First-principles data

Crystal & Space group & Method & Result \\
\hline
In(OH)3 & R-3, No. 148 & r2SCANh & a 11.306 Å; unit cell dimension c 6.849 Å \\
Cr3Sn2Se8 & C2/m & r2SCAN meta-GGA & atomic volume 23.7 Å^3/atom \\
Ti2SiAs3 & P-4m2, No. 115 & r2SCAN meta-GGA & G-modulus 74.7 GPa; Young's modulus 187 GPa; lateral contraction ratio ν 0.25; mass density 5.98 g/cm3; bulk modulus B 127 GPa; A_U 0.83 \\
BiTiSbO6 & P-31c, No. 163 & r2SCAN meta-GGA & 5s orbital population per Sb atom (occupied states) 0.7; occupied Sb 5s band center relative to the valence band maximum -8.31 eV; 5p orbital population per Sb atom (occupied states) 1.0; occupied Sb 5p band center relative to the valence band maximum -5.27 eV; 2p orbital population per O atom (occupied states) 5.0; occupied O 2p band center relative to the valence band maximum -3.13 eV \\